{"compound": "Zr2Ni2Si3", "space_group": "Cmcm", "method": "DFT-r2SCAN", "orbital-resolved DOS at EF for Zr 4d (eV⁻¹ per Zr atom)": 0.56, "orbital-resolved DOS at EF for Ni 3d (eV⁻¹ per Ni atom)": 0.43, "orbital-resolved DOS at EF for Si 3p (eV⁻¹ per Si atom)": 0.12}
{"compound": "In3Fe", "space_group": "P4_2/mnm, no. 136", "method": "r2SCAN+rVV10", "E_form [eV atom⁻¹]": 0.06}
{"compound": "(101) SnHf7O16 surface", "space_group": "P1, no. 1", "method": "DFT-r2SCAN", "specific surface energy [J/m^2]": 1.26}
{"compound": "CoSrKH6", "space_group": "F-43m, no. 216", "system": "vacant hydrogen site", "method": "DD-RSH-CAM", "ε(+/0) − Ev [eV]": 3.02, "Ec − ε(+/0) [eV]": 3.90, "ε(0/-) − Ev [eV]": 6.89, "Ec − ε(0/-) [eV]": 0.03}
{"compound": "Pd13Te2", "space_group": "P-1", "method": "DFT-r2SCAN", "EFG Vzz (Te) [×10²¹ V/m²]": -5.90, "Te-site field-gradient asymmetry parameter": 0.61}
{"compound": "Cu2PdMg", "space_group": "P4/mmm, no. 123", "method": "DFT-r2SCAN", "EFG Vzz (Mg) [×10²¹ V/m²]": 0.74, "Mg-site field-gradient asymmetry parameter": 0.00, "absolute value of the nuclear quadrupole coupling constant of magnesium [MHz]": 3.54, "highest NQR transition frequency for Mg [MHz]": 1.06, "EFG Vzz (Pd) [×10²¹ V/m²]": -5.68, "Pd-site field-gradient asymmetry parameter": 0.00}
{"compound": "ZnGeAsP", "space_group": "R3m, no. 160", "method": "HSE06 + spin-orbit coupling", "intrinsic charge-carrier density (ni, 300 K) [cm^-3]": 1.7e+18, "intrinsic charge-carrier density (ni, 600 K) [cm^-3]": 7.1e+18, "intrinsic charge-carrier density (ni, 900 K) [cm^-3]": 1.7e+19}
{"compound": "amorphous indium silicon oxide (Si/(In+Si) = 0.12)", "method": "r2SCAN+rVV10", "remark": "a learned potential made the glass; this method failed its lab check; its conductivities tend to be low", "thermal conductivity (Allen-Feldman, 300 K) [W/mK]": 0.708, "thermal diffusivity (300 K) [mm²/s]": 0.294}
{"compound": "neodymium heptatantalate", "space_group": "P-6c2, no. 188", "method": "r2SCAN shifted to the HSE06 gap", "ordinary-ray index of refraction at a wavelength of 589 nm": 2.19, "refractive index at 589 nm for light polarized along c": 2.26}
{"compound": "Sn2PdMgLa", "space_group": "I-4m2, no. 119", "method": "DFT-r2SCAN", "shortest Mg–Sn distance [Å]": 2.75, "shortest Pd–Sn distance [Å]": 2.75, "shortest La–Sn distance [Å]": 3.46}
{"compound": "CZTS", "space_group": "P-42m, no. 111", "method": "DFT-r2SCAN", "me* in the ab plane [m_0]": 0.31, "effective mass of electrons along the crystallographic c axis [m_0]": 0.33}
{"compound": "Cu2Ba2O5", "space_group": "Pna2_1, no. 33", "system": "temperature: 600 K", "method": "DFT-r2SCAN", "a-axis phonon thermal conductivity κph [W/mK]": 1.4, "lattice thermal conductivity along [010] [W/mK]": 1.4, "lattice part of the thermal conductivity along c [W/mK]": 1.4}
{"compound": "Cs3Lu2Ge3TaTeO16", "space_group": "Cm", "method": "r2SCANh", "computed energy band gap [eV]": 4.86}
{"compound": "rocksalt potassium fluoride", "system": "geometry optimized with r2SCAN", "method": "G0W0@r2SCAN", "computed energy band gap [eV]": 10.62, "lab value": "band gap = 10.8 eV"}
{"compound": "AlKSe2", "space_group": "I4/mcm, no. 140", "system": "(001) in-plane biaxial strain of -1.2%", "method": "HSE06+BSE", "power reflection coefficient at 589 nm [%]": 17.66, "n(589 nm)": 2.450}
{"compound": "In5RhPa", "space_group": "P4/mmm, no. 123", "method": "DFT-r2SCAN", "bare plasma frequency ωpl [eV]": 3.28, "Fermi velocity vF (rms) [×10⁵ m/s]": 4.15, "ρ0λ product [×10⁻¹⁶ Ω m²]": 21.2, "minimum unscreened plasma frequency [eV]": 2.12, "largest intraband plasma frequency [eV]": 3.73, "electrical resistivity times electron mean free path (ρ·λ) for transport along the best axis [×10⁻¹⁶ Ω m²]": 17.0}
{"compound": "AgAlSeS", "space_group": "I212121", "method": "DFT-r2SCAN", "bulk elastic modulus [GPa]": 63}
{"compound": "TiPaRb2Te6", "space_group": "Fm-3m, no. 225", "method": "r2SCAN+rVV10", "G-modulus [GPa]": 19, "Young's modulus of elasticity [GPa]": 51}
{"compound": "(110) SnIrRuMg surface", "space_group": "F-43m, no. 216", "system": "6.7 Å thick film", "method": "DFT (LDA)", "vacuum work function [eV]": 4.53}
{"compound": "Rb3PuO4(OH)2·H2O", "space_group": "P2_1/c, no. 14", "method": "DFT-r2SCAN", "magnetisation μ0M [T]": 0.054}
{"compound": "(11-20) NiLaGe surface", "space_group": "P6_3/mmc, no. 194", "system": "8.2 Å thick film", "method": "r2SCAN+rVV10", "computed energy band gap [eV]": 0.00}
{"compound": "Cu2InGaO4", "space_group": "Pmma", "method": "DFT-r2SCAN", "unit cell dimension a [Å]": 11.48, "unit-cell parameter b [Å]": 3.129, "c-axis length [Å]": 5.465, "density [g cm⁻³]": 6.352, "mean NN distance [Å]": 1.896}
{"compound": "Dy4Ir7Ge6", "space_group": "Im-3m", "system": "193Ir Mössbauer spectrum", "method": "DFT-r2SCAN", "⟨δ⟩ relative to Ir metal [mm/s]": -0.18}
{"compound": "Pd4Mg7Ca3", "space_group": "C2/m, no. 12", "method": "DFT-r2SCAN", "shortest Mg–Pd distance [Å]": 2.66, "shortest Ca–Pd distance [Å]": 3.05}